Formula	Symmetry	Method	Remark	Result
antiperovskite Mn3HgN	-	DFT-r2SCAN	not the ground state	total magnetic moment 10.71 μB per formula unit
MnNbGa2	Pmn21	DFT-PBEsol	not the ground state	net magnetic moment 1.80 μB/formula unit
BaTcCl6	I-4	r2SCAN+rVV10	-	net moment 0.00 μB/formula unit
V16Mo16O87Te	Cm	r2SCAN+rVV10	the magnetic order is undecided	net magnetic moment 0.00 μB per formula unit
Cu3Ta4O12	R3c	DFT-r2SCAN	the magnetic order is undecided	total spin moment 1.00 μB per formula unit
Ra2Pt2Cu	Immm	DFT-PBEsol	-	net moment m per formula unit 0.00 μ_B
Ho2Mn2O7 pyrochlore	-	r2SCAN+U	4f moments left out	magnetic moment per formula unit 6.00 μB
Cs2NaInCl6	Fm-3m	HSEsol	-	net magnetic moment 0.00 μB/formula unit